DFT-PBE gives CoRuSi₂ (P2₁) (remark: other calculations of this phase find no net moment) a net moment of 0.86 μB/formula unit.